compound & space group & method & result \\
\hline
BO$_{6}$V$_{3}$ & Pnma & r2SCAN+U & d$_{NN}$(B–O) 1.43 Å; d$_{NN}$(V–O) 1.87 Å \\
PdTi6N4 & Cmcm & r²SCAN & d$_{NN}$(Ti–N) 2.02 Å; d$_{NN}$(Pd–Ti) 2.53 Å \\
MoSeS & P-6m2 & r2SCAN+rVV10 & d$_{NN}$(Mo–S) 2.42 Å; d$_{NN}$(Mo–Se) 2.51 Å \\
Cl$_{6}$CrNaZn & P$\bar{3}$1c & r2SCAN+U & d$_{NN}$(Cr–Cl) 2.36 Å; d$_{NN}$(Zn–Cl) 2.45 Å; d$_{NN}$(Na–Cl) 2.82 Å \\
C$_{5}$Hf$_{4}$Nb & R$\bar{3}$m & r²SCAN & d$_{NN}$(Nb–C) 2.27 Å; d$_{NN}$(Hf–C) 2.30 Å \\
Ba$_{7}$La & Fm$\bar{3}$m & r²SCAN & first-neighbor distance r(Ba–Ba) 4.43 Å; d$_{NN}$(Ba–La) 4.43 Å \\
Ga$_{2}$Yb & P6/mmm & r²SCAN & first-neighbor distance r(Ga–Ga) 2.50 Å; d$_{NN}$(Yb–Ga) 3.13 Å \\
Bi$_{2}$GaIn$_{7}$ & C2/c & r2SCAN+rVV10 & d$_{NN}$(In–Ga) 2.83 Å; first-neighbor distance r(In–In) 3.00 Å; d$_{NN}$(In–Bi) 3.18 Å \\
magnesium hexafluorosilicate & R$\bar{3}$ & r²SCAN & d$_{NN}$(Si–F) 1.69 Å; d$_{NN}$(Mg–F) 1.98 Å \\
C$_{11}$H$_{19}$Cl$_{2}$FeN$_{2}$PS & P$\bar{1}$ & r2SCAN+rVV10 & d$_{NN}$(Fe–Cl) 2.23 Å; d$_{NN}$(H–Cl) 2.23 Å \\
Fe$_{4}$Ge$_{2}$Ni & R$\bar{3}$m & r²SCAN & d$_{NN}$(Fe–Ge) 2.44 Å; first-neighbor distance r(Fe–Fe) 2.46 Å; d$_{NN}$(Fe–Ni) 2.51 Å \\
Pd$_{5}$Sc$_{2}$Ti & Pbam & r²SCAN & d$_{NN}$(Ti–Pd) 2.60 Å; d$_{NN}$(Sc–Pd) 2.75 Å \\
PdRu$_{2}$Sc$_{8}$ & Imm2 & r²SCAN & d$_{NN}$(Sc–Ru) 2.57 Å; d$_{NN}$(Sc–Pd) 2.61 Å \\
Al$_{3}$AuCa & I4mm & r²SCAN & d$_{NN}$(Au–Al) 2.52 Å; d$_{NN}$(Ca–Al) 3.21 Å \\
C14H8Cl4N2OS & P-1 & r2SCAN+rVV10 & d$_{NN}$(C–Cl) 1.72 Å \\
AgRh5Se8 & F-43m & r²SCAN & d$_{NN}$(Rh–Se) 2.44 Å; d$_{NN}$(Ag–Se) 2.54 Å \\
AgLa$_{4}$SeTe$_{2}$ & P2/m & r2SCAN+rVV10 & d$_{NN}$(La–Se) 3.07 Å; d$_{NN}$(Ag–La) 3.10 Å; d$_{NN}$(La–Te) 3.21 Å \\
Ge$_{4}$Hf$_{5}$ & Pnma & r²SCAN & first-neighbor distance r(Ge–Ge) 2.63 Å; d$_{NN}$(Hf–Ge) 2.64 Å \\
La4Zn3Ge & P4/mmm & r²SCAN & d$_{NN}$(La–Ge) 3.16 Å; d$_{NN}$(La–Zn) 3.25 Å \\
AuCuPd$_{2}$Sc$_{4}$ & R$\bar{3}$m & r²SCAN & d$_{NN}$(Sc–Pd) 2.79 Å; d$_{NN}$(Sc–Cu) 2.81 Å; d$_{NN}$(Sc–Au) 2.88 Å \\
FrRb3H4 & I4/mmm & r2SCAN+rVV10 & d$_{NN}$(Rb–H) 2.88 Å; d$_{NN}$(Fr–H) 3.05 Å \\
BiNpO$_{6}$Pb & P4$_{2}$nm & r²SCAN & d$_{NN}$(Np–O) 1.90 Å; d$_{NN}$(Bi–O) 2.10 Å; d$_{NN}$(Pb–O) 2.33 Å \\
Ac$_{2}$NiO$_{4}$ & I4/mmm & r2SCAN+U & d$_{NN}$(Ni–O) 1.97 Å; d$_{NN}$(Ac–O) 2.50 Å \\
C13H12ClNO3S & P-1 & r2SCAN+rVV10 & d$_{NN}$(H–N) 1.02 Å; d$_{NN}$(C–H) 1.08 Å; d$_{NN}$(C–O) 1.35 Å; first-neighbor distance r(C–C) 1.38 Å; d$_{NN}$(O–S) 1.44 Å; d$_{NN}$(C–Cl) 1.74 Å \\
Sc8Fe2Ag & Imm2 & r²SCAN & d$_{NN}$(Sc–Fe) 2.60 Å; d$_{NN}$(Sc–Ag) 2.71 Å \\
C$_{10}$H$_{8}$CaO$_{11}$Zn & P2/c & r2SCAN+rVV10 & d$_{NN}$(H–O) 0.97 Å; d$_{NN}$(H–C) 1.08 Å; d$_{NN}$(C–O) 1.23 Å; first-neighbor distance r(C–C) 1.39 Å; d$_{NN}$(Zn–O) 1.96 Å; d$_{NN}$(Ca–O) 2.34 Å \\
AlFe$_{2}$Ti & P4/mmm & r²SCAN & d$_{NN}$(Fe–Al) 2.54 Å; d$_{NN}$(Fe–Ti) 2.62 Å \\
DyHg & Pm-3m & r²SCAN & d$_{NN}$(Dy–Hg) 3.19 Å \\
Cl$_{8}$Fe$_{2}$V & C2/m & r2SCAN+U+rVV10 & d$_{NN}$(Fe–Cl) 2.15 Å; d$_{NN}$(V–Cl) 2.45 Å \\
GaO$_{6}$SrTe & P$\bar{3}$1c & r²SCAN & d$_{NN}$(Te–O) 1.92 Å; d$_{NN}$(Ga–O) 1.98 Å; d$_{NN}$(Sr–O) 2.53 Å \\
CoRhSnZn & F$\bar{4}$3m & r²SCAN & d$_{NN}$(Co–Sn) 2.65 Å; d$_{NN}$(Co–Zn) 2.65 Å; d$_{NN}$(Rh–Zn) 2.65 Å \\
CCuNiSc$_{2}$ & P4/mmm & r²SCAN & d$_{NN}$(Ni–C) 1.81 Å; d$_{NN}$(Sc–C) 2.26 Å; d$_{NN}$(Sc–Cu) 2.89 Å \\